[DFT (r2SCAN)] a-La0.9Sc0.1O1.5 gate dielectric on GaN (remark: a learned potential made the glass): dielectric film density = 5.785 g/cc, relative permittivity of the insulating film at optical frequencies = 4.140
[DFT (r2SCAN)] a-Si0.9Mg0.1O1.9 gate dielectric on SiGe3 (remark: a learned potential made the glass; this method failed its lab check): dielectric film density = 2.335 g/cc, relative permittivity of the insulating film at optical frequencies = 2.215
[DFT (r2SCAN)] amorphous Ga2Zn2O5 on monolayer MoS2 (remark: a learned potential made the glass; this method failed its lab check): dielectric film density = 5.044 g/cc, relative permittivity of the insulating film at optical frequencies = 3.634
[DFT (r2SCAN)] a-La0.9Ti0.1O1.55 gate dielectric on GaN (remark: a learned potential made the glass): dielectric film density = 6.003 g/cc, relative permittivity of the insulating film at optical frequencies = 4.311
[DFT (r2SCAN)] a-Ta0.8La0.2O2.3 gate dielectric on Ge (remark: a learned potential made the glass; this method failed its lab check): dielectric film density = 6.934 g/cc, relative permittivity of the insulating film at optical frequencies = 3.995
[DFT (r2SCAN)] amorphous Hf0.9Y0.1O1.95 on GaN (remark: a learned potential made the glass): dielectric film density = 8.477 g/cc, relative permittivity of the insulating film at optical frequencies = 4.051